First-principles data

MnIrB₂P₂ [P1] by PET-OMat-S (machine-learned potential) (remark: doubtful: this method may have relaxed the cell to another structure than the given one) => unit cell volume 68.06 Å³, number of formula units Z 1
Ta2NbWO6 [R3] by DFT (r2SCAN) => unit cell volume (hexagonal axes) 337.8 Å³, number of formula units Z 3
ordered In₀.₅Ga₀.₅Te [P3m1] by HSE06+D3(BJ) => unit cell volume 248.8 Å³, number of atoms in the cell 8, volume per atom 31.10 Å³
FeCr₈Mo₇F₄₈ [R3̄] by DFT (r2SCAN) => unit cell volume (hexagonal axes) 2444 Å³, number of atoms in the cell 192
Pd₃Pt₂Au₂ [P1̄] by DFT (r2SCAN) => unit cell volume 110.1 Å³, number of formula units Z 1
BaPbPBr [Pmm2] by DFT (r2SCAN) => unit cell volume (Z = 1) 178.8 Å³, volume per atom 44.70 Å³
Ta₃Nb₃C₄N₂ [Pm] by DFT (r2SCAN) => unit cell volume 143.4 Å³, number of formula units Z 1
MnZnSe₂ [Cm] by MACE-MPA-0 (machine-learned potential) => unit cell volume 199.3 Å³, number of formula units Z 2, volume per atom 24.92 Å³
SnSe₂ [Fd3̄m] by r2SCAN+rVV10 => unit cell volume 1275 Å³, number of atoms in the cell 48, volume per atom 26.57 Å³
Sr₂TiNbO₆ [P4/mmm] by DFT (PBEsol) => unit cell volume 124.2 Å³, number of formula units Z 1, volume per atom 12.42 Å³
Cr₂Mn₃Al [P4/mmm] by revTPSS => unit cell volume (6 atoms) 66.36 Å³
In₃GaSb₄ [I4̄2m] by HSE06+D3 => unit cell volume 509.3 Å³, number of formula units Z 2, volume per atom 31.83 Å³